DFT results

[PBEsol+DMFT] orthorhombic MoAl₂Cu in Pmmm, no. 47: electronic heat capacity coefficient = 5.728 mJ/(mol K²)
[PBEsol+DMFT] tetragonal RhNi₄Cu₄ in I4/mmm, no. 139, (001)-oriented surface, 5.3 Å thin film: electronic heat capacity coefficient = 144.27 mJ/(mol K²)
[r2SCAN meta-GGA] Pt₃Sn with gallium occupying 1 out of 5 tin sites: volume change on formation from the elements = -10.6 %, formation energy = -0.435 eV/atom, ΔE vs. competing phases = 0.00061 eV/atom
[GGA-PBEsol] CuPt-ordered Ga2AsSb in R3m: entropy at 298.15 K = 143.96 J/(mol K)
[PBEsol+DMFT] VCo5 in C2/m: electronic heat capacity coefficient = 55.926 mJ/(mol K²)
[r2SCAN meta-GGA] tetragonal Pd₂MnAl in P4/mmm, no. 123: energy above the convex hull = 5 meV/atom, cohesive energy = 4.49 eV atom⁻¹, density of states at the Fermi energy = 0.25 per eV per atom, γ_band = 2.32 mJ/(mol K²), theoretical density = 8.44 g/cc
[r2SCAN meta-GGA] cubic Y₄PtAg in F4̄3m, no. 216: energy above the convex hull = 2 meV/atom, cohesive energy = 4.78 eV atom⁻¹, density of states at the Fermi energy = 0.77 per eV per atom, γ_band = 10.92 mJ/(mol K²), theoretical density = 7.00 g/cc, DFT+SOC formation energy = -0.607 eV atom⁻¹
[r2SCAN meta-GGA] orthorhombic Y₄GeO₈ in Pnma, no. 62: vibrational entropy S_vib at T = 50 K = 14 J/(mol K), vibrational entropy S_vib at T = 100 K = 58 J/(mol K), vibrational entropy S_vib at T = 200 K = 164 J/(mol K), vibrational entropy S_vib at T = 298 K = 255 J/(mol K), vibrational entropy S_vib at T = 600 K = 451 J/(mol K), vibrational entropy S_vib at T = 1000 K = 610 J/(mol K)
[r2SCAN meta-GGA] orthorhombic YAm₃N₄ in Cmmm, no. 65: energy above the convex hull = 15 meV/atom, cohesive energy = 5.22 eV atom⁻¹, density of states at the Fermi energy = 0.66 per eV per atom, γ_band = 12.40 mJ/(mol K²), theoretical density = 11.81 g/cc, DFT+SOC formation energy = -1.535 eV atom⁻¹
[r2SCAN+rVV10] glassy 51B₂O₃·40BaO·9Al₂O₃ (remark: a learned potential made the glass): vibrational entropy S_vib at 300 K = 2.07 k_B per atom, ZPVE = 106 meV/atom
[r2SCAN meta-GGA] monoclinic Ti₃NSe₃ in P2₁/m, no. 11: energy above the convex hull = 107 meV/atom, cohesive energy = 5.19 eV atom⁻¹, density of states at the Fermi energy = 0.36 per eV per atom, γ_band = 5.95 mJ/(mol K²), theoretical density = 5.46 g/cc
[r2SCAN+U] BiNiB3O7 in Aem2: heat capacity at constant volume (50 K) = 20 J/(mol K), heat capacity at constant volume (100 K) = 54 J/(mol K), heat capacity at constant volume (200 K) = 120 J/(mol K), heat capacity at constant volume (298 K) = 173 J/(mol K), heat capacity at constant volume (600 K) = 251 J/(mol K), heat capacity at constant volume (1000 K) = 280 J/(mol K)